| Crystal | Space group | System | Theory | Remark | Result | measured |
|---|---|---|---|---|---|---|
| Y6CoBiSb | P-6 | (10-10) biaxial strain, ε = +3% | PBEsol+DMFT | - | electronic heat capacity coefficient 37.917 mJ/(mol K²) | - |
| Mn2AlB2 MAB phase | - | (001)-plane biaxial strain: +3%, cell clamped out of plane | PBEsol+DMFT | - | electronic heat capacity coefficient 22.355 mJ/(mol K²) | - |
| Sr5Mn3O12F | P6_3/m | - | r2SCAN+U | - | CV,m at 50 K 97 J/(mol K); CV,m at 100 K 223 J/(mol K); CV,m at 200 K 351 J/(mol K); CV,m at 298 K 414 J/(mol K); CV,m at 600 K 485 J/(mol K); CV,m at 1000 K 508 J/(mol K) | - |
| Sr8AgGa2 | Cm | - | r²SCAN | - | E above hull 87 meV atom⁻¹; cohesive energy (E_coh) 2.24 eV/atom; DOS at the Fermi level 0.71 per eV per atom; Sommerfeld constant without mass enhancement 18.4 mJ/(mol K²); mass density 3.37 g/cc | - |
| In26.4Ge11.3O62.3 glass | - | - | r2SCAN+rVV10 | a learned potential made the glass | vibrational entropy S_vib at 300 K 2.51 k_B per atom; ZPVE 66.6 meV atom⁻¹ | - |
| Ag5NpS5 | C2/m | - | r²SCAN | - | E above hull 48 meV atom⁻¹; cohesive energy (E_coh) 3.60 eV/atom; DOS at the Fermi level 0.26 per eV per atom; Sommerfeld constant without mass enhancement 6.7 mJ/(mol K²); mass density 6.65 g/cc; formation energy per atom including spin-orbit coupling -0.552 eV/atom | - |
| La8FeSn2 | C2/m | - | r²SCAN | - | E above hull 74 meV atom⁻¹; cohesive energy (E_coh) 4.21 eV/atom; DOS at the Fermi level 0.84 per eV per atom; Sommerfeld constant without mass enhancement 21.8 mJ/(mol K²); mass density 6.78 g/cc; formation energy per atom including spin-orbit coupling -0.330 eV/atom | - |
| Th2IrI2 | C2/m | - | r2SCAN+rVV10 | - | E above hull 0.0 meV atom⁻¹; cohesive energy (E_coh) 5.92 eV/atom; DOS at the Fermi level 0.53 per eV per atom; Sommerfeld constant without mass enhancement 6.25 mJ/(mol K²); mass density 8.98 g/cc; formation energy per atom including spin-orbit coupling -1.267 eV/atom | - |
| K3ScSb2O6 | P-3m1 | - | r²SCAN | - | vibrational contribution to the entropy at 50 K 25 J/(mol K); vibrational contribution to the entropy at 100 K 96 J/(mol K); vibrational contribution to the entropy at 200 K 223 J/(mol K); vibrational contribution to the entropy at 298 K 318 J/(mol K); vibrational contribution to the entropy at 600 K 506 J/(mol K); vibrational contribution to the entropy at 1000 K 655 J/(mol K) | - |
| ScNiAl2 | Cmcm | - | PBEsol+DMFT | - | electronic heat capacity coefficient 4.456 mJ/(mol K²) | - |
| Cu2SnTe3 | Imm2 | - | r2SCAN, harmonic | - | r2SCAN phonon entropy Sph(298 K) 256.8 J/(mol K); ω_max(Γ) (r2SCAN, no LO-TO splitting) 184 cm^-1; max. imag. phonon freq. (r2SCAN, listed as negative, 0 if none) 0 cm^-1; r2SCAN frequency of the lowest optical mode at Γ (negative values denote imaginary frequencies) 48 cm^-1; centre of gravity of the r²SCAN vibrational density of states 117 cm^-1; vibrational zero-point energy at the r²SCAN level 21.7 meV atom⁻¹ | Cu2SnTe3 (phase not stated): standard entropy 278 J/(mol K) (298 K, EMF) |
| marshite (CuI) | - | - | r2SCAN, harmonic | - | high-to-low edge ratio of the lowest-lying vibrational band gap at the r2SCAN level (1 if no gap opens) 1; vibrational zero-point energy at the r²SCAN level 18.8 meV atom⁻¹; r2SCAN phonon entropy Sph(298 K) 92.0 J/(mol K) | standard entropy 96.7 J/(mol K) (298 K) |
| Cr3Fe5 | Cmmm | - | PBEsol+DMFT | - | electronic heat capacity coefficient 52.328 mJ/(mol K²) | - |
| beta-TiBr3 | - | - | r2SCAN+U+rVV10 | - | vibrational contribution to the entropy at 50 K 28.8 J/(mol K); vibrational contribution to the entropy at 100 K 68.8 J/(mol K); vibrational contribution to the entropy at 200 K 125.6 J/(mol K); vibrational contribution to the entropy at 298 K 162.8 J/(mol K); vibrational contribution to the entropy at 600 K 230.8 J/(mol K); vibrational contribution to the entropy at 1000 K 281.6 J/(mol K) | TiBr3 (BiI3 type, R-3): standard entropy 42.2 cal/(mol K) (298 K) |
| IrRu | Pmma | - | PBEsol+DMFT | - | electronic heat capacity coefficient 4.506 mJ/(mol K²) | - |
| NbGeAs | P4/nmm | (100) surface, 8.9 Å film | PBEsol+DMFT | - | electronic heat capacity coefficient 3.645 mJ/(mol K²) | - |
| Sc2SeS2 | Immm | - | r²SCAN | - | mean atomic volume Vat (T = 300 K) 23.07 Å³ per atom; density at 300 K 3.35 g/cc; B_static 58 GPa; bulk modulus at 0 K 57 GPa; bulk modulus at 300 K 57 GPa; heat capacity at constant pressure (T = 300 K) 115.0 J/(mol K) | - |
| ZrMoSb4 | Cm | - | r²SCAN | - | E above hull 18 meV atom⁻¹; cohesive energy (E_coh) 3.88 eV/atom; DOS at the Fermi level 0.07 per eV per atom; Sommerfeld constant without mass enhancement 0.96 mJ/(mol K²); mass density 7.97 g/cc; formation energy per atom including spin-orbit coupling -0.299 eV/atom | - |
| Ta5Nb6Sb | Immm | - | r²SCAN | - | E above hull 86 meV atom⁻¹; cohesive energy (E_coh) 6.79 eV/atom; DOS at the Fermi level 1.15 per eV per atom; Sommerfeld constant without mass enhancement 32.5 mJ/(mol K²); mass density 12.02 g/cc; formation energy per atom including spin-orbit coupling -0.053 eV/atom | - |
| MgCu2WN4 | I-42m | uniaxial [100] strain of +3%, laterally clamped | PBEsol+DMFT | - | electronic heat capacity coefficient 10.960 mJ/(mol K²) | - |
| ScCu12 | I4/mmm | - | r²SCAN | - | E above hull 37 meV atom⁻¹; cohesive energy (E_coh) 3.94 eV/atom; DOS at the Fermi level 0.39 per eV per atom; Sommerfeld constant without mass enhancement 12.0 mJ/(mol K²); mass density 8.23 g/cc | - |
| Zr5ZnSn3 | P6_3/mcm | - | r2SCAN, quasi-harmonic to first order, at constant pressure, with the electrons' part, if any | - | heat capacity at constant pressure at 300 K (r2SCAN) 221.4 J/(mol K) | - |
| AsSeS glass (atomic ratio As:Se:S = 26:41:33) | - | - | r2SCAN+rVV10 | a learned potential made the glass | vibrational entropy S_vib at 300 K 4.65 k_B per atom; ZPVE 31.4 meV atom⁻¹ | - |
| Zr2MnRh | P4/mmm | - | PBEsol+DMFT | - | electronic heat capacity coefficient 2.768 mJ/(mol K²) | - |